## tetragonal PrCoGe (space group P4/nmm)
r²SCAN results
unit cell volume (Z = 2): 123.1 Å³

## HfBr (space group R-3m)
r2SCAN+D4 results
conventional cell volume (hexagonal axes, Z = 6): 294.7 Å³
volume per atom: 24.56 Å³

## rhombohedral RbLi2AsCl6 (space group R-3)
r²SCAN results
cell volume (hexagonal axes): 822.0 Å³
number of formula units Z: 3

## monoclinic CoCu3 (space group C2/c)
GGA-PBEsol results
conventional cell volume (Z = 4): 177.4 Å³

## ZrTiS4 (space group P2/m)
rev-vdW-DF2 results
volume of the unit cell (6 atoms): 124.1 Å³

## K3H2F (space group Immm)
PET-MAD-S 1.6 (machine-learned potential) results
cell volume V: 250.0 Å³
number of atoms in the cell: 12

## trigonal In4P (space group P-3m1)
r²SCAN results
unit-cell volume: 126.3 Å³
number of formula units Z: 1

## monoclinic CaGe(PO4)2 (space group C2/c)
r²SCAN results
volume of the unit cell: 553.9 Å³
number of formula units Z: 4
volume per atom: 11.54 Å³

## orthorhombic TiVGe2Si2 (space group F222)
PET-OMat-S (machine-learned potential) results
unit cell volume (24 atoms): 347.0 Å³
volume per atom: 14.46 Å³

## trigonal Sc2CuAlO5 (space group P3m1)
rev-vdW-DF2 results
unit cell volume (Z = 1): 105.3 Å³

## trigonal Sn4TaGe3 (space group P3m1)
DFT-LDA results
volume of the conventional unit cell (8 atoms): 229.0 Å³
volume per atom: 28.62 Å³

## tetragonal CoNiAl2 (space group P4/mmm)
DFT-LDA results
cell volume (4 atoms): 44.78 Å³

## antiperovskite Ni3ZnC
SevenNet-0 (machine-learned potential) results
unit cell volume (Z = 1): 53.30 Å³

## rhombohedral InGa4P2Bi3 (space group R3m)
GGA-PBEsol results
unit cell volume (hexagonal axes, Z = 3): 837.1 Å³

## orthorhombic Cs2SeF2Br3Cl (space group Fmm2)
PET-MAD-S 1.6 (machine-learned potential) results
volume of the conventional unit cell (36 atoms): 1144 Å³
volume per atom: 31.77 Å³

## cubic Li3In (space group Fm-3m)
r2SCAN+D3(BJ) results
unit cell volume: 282.7 Å³
number of atoms in the cell: 16